First-principles data

r2SCAN predicts that KBiP₂O₇ (P2₁/c) has an optical dielectric constant calculated with r2SCAN of 2.86.
r2SCAN gives CsCuO (Cmcm) an optical dielectric constant calculated with r2SCAN of 3.95.
r2SCAN predicts that ZrTaN3 (Pnma) has an optical dielectric constant calculated with r2SCAN of 11.55.
r2SCAN predicts that Cs4RbAu2Cl3 (P2/m) has an optical dielectric constant calculated with r2SCAN of 3.59.
r2SCAN predicts that Rb₂TiSb₂S₆ (R-3) has an optical dielectric constant calculated with r2SCAN of 7.80.
r2SCAN gives cotunnite-type lead dibromide (Pnma) an optical dielectric constant calculated with r2SCAN of 5.56.
r2SCAN predicts that BaCa2(O2)3 (P63/mcm) has an optical dielectric constant calculated with r2SCAN of 3.05.
r2SCAN gives potassium hydrogen fluoride (Cmc2₁) an optical dielectric constant calculated with r2SCAN of 1.86.